DFT results

Ba2Pd2Al [C2/c] by r²SCAN => width of the photon-energy range with hyperbolic dispersion 0.00 eV, absorptive part ε2 of the interband dielectric function averaged from 800 to 2500 nm 35
VTc2O9 [Cmc2_1] by r²SCAN+rVV10 => 3d-projected electron count per V site in the occupied bands 3.0, centroid of the occupied V 3d PDOS (E_VBM = 0) -3.75 eV, 4d-projected electron count per Tc site in the occupied bands 4.2, centroid of the occupied Tc 4d PDOS (E_VBM = 0) -6.59 eV, 2p-projected electron count per O site in the occupied bands 4.6, centroid of the occupied O 2p PDOS (E_VBM = 0) -4.23 eV
LaCmBr3Cl3 [P-6], -3% [11-20] uniaxial strain by r²SCAN50 => net magnetization 0.88 μB per atom
TlSbF6 [R-3m], started as R-3m by DD-RSH-CAM => computed energy gap 8.26 eV
RbTl2TmI6 [R3] by r²SCAN+rVV10 shifted to the HSE06 gap => n(0) 2.03, high-frequency dielectric constant 4.14, 589 nm refractive index 2.13, static electronic birefringence 0.043, birefringence (λ = 589 nm) 0.055, constringence 15
Y3GaSe6 [Cmc2_1] by r²SCAN+rVV10 shifted to the HSE06 gap => na(589 nm) 2.85, index of refraction for b-polarized light (589 nm) 2.78, refractive index for 589 nm light polarised parallel to the c-axis 2.85
a-Si33.33O66.67, substitutional Al impurity at the Si site, mean value for the sites sampled by HSE06 (remark: this method missed its lab check; a learned potential made the glass; HSE06 spreads holes too much in silica) => vertical transition level (0 → -1) relative to the valence band maximum 3.62 eV, vertical trap depth below the conduction band edge for q = 0 → -1 3.87 eV, vertical transition level (-1 → 0) relative to the valence band maximum 0.71 eV, vertical trap depth below the conduction band edge for q = -1 → 0 6.78 eV
CaTaIr [P4/nmm] by r²SCAN => ε2 at 3 eV excluding the intraband (Drude) term 6.1, ε2 at 5 eV excluding the intraband (Drude) term 9.2
Y2ScCu3O6 [C2/m] by HSE06 => computed energy gap 3.77 eV
CsGdTe2 [R-3m] by r²SCAN+rVV10 => mean Gd spin magnetic moment including the spin polarization it induces 7 μ_B
Ba2CoO4 [Pnma] by HSE06 => computed energy gap 3.19 eV
Ba2CdSnO5 [Ima2] by r²SCAN => ρ 6.51 g/cc, energy relative to the most stable decomposition products 83 meV atom⁻¹, energy of cohesion 4.74 eV/atom